Simulation summary

crystal  space group  theory  result
C14H10CdN6S2  P-1, no. 2  r2SCAN+rVV10  nearest neighbours (C–H) 1.08 Å; nearest neighbours (C–N) 1.17 Å; nearest neighbours (C–C) 1.38 Å; nearest neighbours (C–S) 1.64 Å; nearest neighbours (Cd–N) 2.30 Å
BaCu4Se3  Cmcm, no. 63  DFT-r2SCAN  nearest neighbours (Cu–Se) 2.38 Å; nearest neighbours (Ba–Se) 3.31 Å
NiTh5Se4  I4/m, no. 87  r2SCAN+rVV10  nearest neighbours (Ni–Th) 2.79 Å; nearest neighbours (Th–Se) 2.97 Å
Pt6InGe  P4/mmm  DFT-r2SCAN  nearest neighbours (Pt–Ge) 2.76 Å; nearest neighbours (Pt–Pt) 2.76 Å; nearest neighbours (Pt–In) 2.81 Å
CsRbPuCl4  I4mm, no. 107  r2SCAN+rVV10  nearest neighbours (Pu–Cl) 2.76 Å; nearest neighbours (Rb–Cl) 3.24 Å; nearest neighbours (Cs–Cl) 3.30 Å
Ba2MnPt3Sn4  P-4m2  DFT-r2SCAN  nearest neighbours (Pt–Sn) 2.72 Å; nearest neighbours (Mn–Sn) 2.76 Å; nearest neighbours (Ba–Sn) 3.59 Å
VCrCo2  P4/mmm, no. 123  DFT-r2SCAN  nearest neighbours (Cr–Co) 2.48 Å; nearest neighbours (V–Co) 2.48 Å
Ba2Ag4Au3In  P-4m2, no. 115  DFT-r2SCAN  nearest neighbours (Ag–Au) 2.74 Å; nearest neighbours (Ag–In) 2.84 Å; nearest neighbours (Ba–Au) 3.39 Å
Pd2RhO6  P4_2/mnm, no. 136  DFT-r2SCAN  nearest neighbours (Rh–O) 1.93 Å; nearest neighbours (Pd–O) 1.97 Å
FeSCl7  P21/c  r2SCAN+U+rVV10  nearest neighbours (S–Cl) 2.01 Å; nearest neighbours (Fe–Cl) 2.20 Å
CsCaScF6  Imma, no. 74  DFT-r2SCAN  nearest neighbours (Sc–F) 2.00 Å; nearest neighbours (Ca–F) 2.22 Å; nearest neighbours (Cs–F) 3.06 Å
Pt12In3Ga  P4/mmm  DFT-r2SCAN  nearest neighbours (Pt–Ga) 2.74 Å; nearest neighbours (Pt–Pt) 2.74 Å; nearest neighbours (Pt–In) 2.82 Å
WPd5Pt6  Immm, no. 71  DFT-r2SCAN  nearest neighbours (Pd–Pt) 2.71 Å; nearest neighbours (W–Pt) 2.72 Å; nearest neighbours (Pd–Pd) 2.75 Å
MgTe  R3m, no. 160  r2SCAN+rVV10  nearest neighbours (Mg–Te) 2.79 Å
TaAsO4  P-1, no. 2  DFT-r2SCAN  nearest neighbours (As–O) 1.75 Å; nearest neighbours (Ta–O) 1.84 Å
Ca3Ge2P4  P2_1/c, no. 14  DFT-r2SCAN  nearest neighbours (Ge–P) 2.29 Å; nearest neighbours (Ca–P) 2.90 Å
BaLaInO4  P2_1/c, no. 14  DFT-r2SCAN  nearest neighbours (In–O) 2.11 Å; nearest neighbours (La–O) 2.34 Å; nearest neighbours (Ba–O) 2.69 Å
Ta4Fe3  I4/mmm, no. 139  DFT-r2SCAN  nearest neighbours (Fe–Fe) 2.59 Å; nearest neighbours (Ta–Fe) 2.63 Å
Li6NpO6  R-3m, no. 166  DFT-r2SCAN  nearest neighbours (Li–O) 1.94 Å; nearest neighbours (Np–O) 2.07 Å
Sr2Mn2OSe2F2  I4/mmm, no. 139  DFT-r2SCAN  nearest neighbours (Mn–O) 2.06 Å; nearest neighbours (Sr–F) 2.49 Å; nearest neighbours (Mn–Se) 2.80 Å
Ba4CaMo3O12  Immm, no. 71  r2SCAN+U  nearest neighbours (Mo–O) 1.87 Å; nearest neighbours (Ca–O) 2.20 Å; nearest neighbours (Ba–O) 2.92 Å
Pr6N3S4Cl  Pnma, no. 62  DFT-r2SCAN  nearest neighbours (Pr–N) 2.21 Å; nearest neighbours (Pr–S) 2.76 Å; nearest neighbours (Pr–Cl) 3.03 Å
TiNi9Ge2  P4/mmm  DFT-r2SCAN  nearest neighbours (Ni–Ni) 2.49 Å; nearest neighbours (Ni–Ge) 2.50 Å; nearest neighbours (Ti–Ni) 2.51 Å
PbMnCl6  C2/c, no. 15  r2SCAN+U+rVV10  nearest neighbours (Mn–Cl) 2.28 Å; nearest neighbours (Pb–Cl) 2.87 Å
La3IrGe3  C2/m, no. 12  DFT-r2SCAN  nearest neighbours (Ir–Ge) 2.53 Å; nearest neighbours (Ge–Ge) 2.62 Å; nearest neighbours (La–Ir) 3.11 Å; nearest neighbours (La–Ge) 3.13 Å
PdGaAl  F-43m, no. 216  DFT-r2SCAN  nearest neighbours (Pd–Al) 2.56 Å; nearest neighbours (Pd–Ga) 2.56 Å
K7Pt4(CN)16·6H2O  P-1  r2SCAN+rVV10  nearest neighbours (O–H) 0.97 Å; nearest neighbours (C–N) 1.16 Å; nearest neighbours (Pt–C) 1.98 Å; nearest neighbours (K–O) 2.67 Å; nearest neighbours (K–N) 2.79 Å
AgMnSeF2  P4/mmm, no. 123  DFT-r2SCAN  nearest neighbours (Mn–F) 1.94 Å; nearest neighbours (Ag–Se) 2.74 Å; nearest neighbours (Mn–Se) 2.74 Å
CoMnO3  C2/m  r2SCAN+U  nearest neighbours (Mn–O) 1.81 Å; nearest neighbours (Co–O) 1.92 Å
NaTlI2  R-3m, no. 166  r2SCAN+rVV10  nearest neighbours (Na–I) 3.22 Å; nearest neighbours (Tl–I) 3.48 Å
CoIr3  R-3m  DFT-r2SCAN  nearest neighbours (Co–Ir) 2.59 Å; nearest neighbours (Ir–Ir) 2.69 Å
Ti2RuPdSb2  I-42d, no. 122  DFT-r2SCAN  nearest neighbours (Ti–Ru) 2.62 Å; nearest neighbours (Ru–Sb) 2.65 Å; nearest neighbours (Pd–Sb) 2.67 Å